Calculated properties

We ran r2SCAN+D3(BJ) on Ga5N2PSb2 (R3m) (at 10 GPa) and found that its density of states within about 0.2 eV of the Fermi level is 0.238 states/eV per atom. We ran SCAN on TiNi$_2$Si (P6$_3$/mmc, No. 194) and found that its density of states within about 0.2 eV of the Fermi level is 0.631 states/eV per atom. We ran DFT (LDA) on CuAl$_3$ (P6$_3$/mmc, No. 194) and found that its density of states within about 0.2 eV of the Fermi level is 0.394 states/eV per atom. We ran TASK on HfTaF$_6$ (Fm$\bar{3}$m, No. 225) (in the unit cell of HfVF$_6$) (remark: doubtful: a missing or small moment may come from starting with too little spin, or none) and found that its density of states within about 0.2 eV of the Fermi level is 1.038 states/eV per atom. When Hf$_2$Pt$_2$Co$_2$ZnGa (P$\bar{4}$m2, No. 115) (uniaxial [110] strain of +2.25%) is calculated with DFT (r2SCAN), the density of states within about 0.2 eV of the Fermi level is 0.233 states/eV per atom, the spin polarisation near the Fermi level is 92.58 % and the largest spin moment on one atom is 1.472 μB. When V$_2$B$_3$ (Cmcm, No. 63) (uniaxial [100] strain of +1%) is calculated with DFT (r2SCAN), the density of states within about 0.2 eV of the Fermi level is 0.385 states/eV per atom, the energy relative to the unstrained cell is 1.214 meV/atom and the uniaxial stress, positive in tension is 4.579 GPa. We ran DFT-PBEsol on La$_2$AlTe (P4/mmm, No. 123) and found that its density of states within about 0.2 eV of the Fermi level is 0.801 states/eV per atom, its mean Fermi velocity is 3.099 10⁵ m/s, its elastic constant C11 is 71.26 GPa, its elastic constant C12 is 76.11 GPa, its elastic constant C13 is 11.46 GPa and its elastic constant C33 is 139.7 GPa. When LuInSn$_2$ (P4/nmm, No. 129) is calculated with DFT-PBEsol, the density of states within about 0.2 eV of the Fermi level is 0.417 states/eV per atom. When the (110) facet of NbO (Pm$\bar{3}$m, No. 221) (3.9 Å thick film) is calculated with optB88-vdW, the density of states within about 0.2 eV of the Fermi level is 0.847 states/eV per atom. When ZnNi$_2$Sb (Fm$\bar{3}$m, No. 225) is calculated with DFT (LDA), the density of states within about 0.2 eV of the Fermi level is 0.341 states/eV per atom, the mean Fermi velocity is 7.073 10⁵ m/s, the shear modulus (Hill average) is 32.82 GPa, the Young's modulus (Hill average) is 92.53 GPa, the elastic constant C11 is 193.1 GPa and the elastic constant C12 is 159.1 GPa. When SrPdIn (C2/m, No. 12) is calculated with r2SCAN+SOC, the density of states within about 0.2 eV of the Fermi level is 0.582 states/eV per atom. We ran r2SCAN-L on CoNiGe$_4$ (R$\bar{3}$m, No. 166) and found that its density of states within about 0.2 eV of the Fermi level is 0.321 states/eV per atom.